First-principles data

crystal	space group	functional	remark	result
BaCa3Mg	Pm-3m	DFT (r2SCAN)	-	net magnetic moment 0.54 μB/formula unit
Li2VSe2	P-4m2	DFT (PBE)	another spin order may be lower	total magnetic moment 3.0 μB/formula unit
Sr24CrHf3O32	P4/mmm	DFT (r2SCAN)	the magnetic order is undecided	net moment 2.00 μB per formula unit
RbAgTe	P4/nmm	r²SCAN+rVV10	-	total spin moment 0.00 μB per formula unit
CrPt6Cu	I4/mmm	DFT (r2SCAN)	another spin order may be lower	magnetic moment per formula unit 2.99 μB
GaTaO3	R3m	DFT (r2SCAN)	-	total magnetic moment 0.00 μB per formula unit
K2VTa6O18	C2/m	PBE+U	another spin order may be lower	net moment 1.00 μB/formula unit
IrMnTe4	P2/m	rVV10	other calculations of this phase find no net moment	net magnetic moment per formula unit 2.88 μB
NiAs-type PtSn	P6_3/mmc	DFT (PBEsol)	-	net magnetic moment per formula unit 0.00 μB
Ca3Ru2O7 (bilayer calcium ruthenate)	P2/c	DFT (r2SCAN)	-	magnetic moment 4.00 μB/formula unit
TlTe (thallium monotelluride)	Fm-3m	DFT (PBE)	-	magnetic moment 0.00 μB per formula unit
calcite-type manganous carbonate	-	DFT (r2SCAN)	in its own antiferromagnetic order	magnetic moment 0.00 μB per formula unit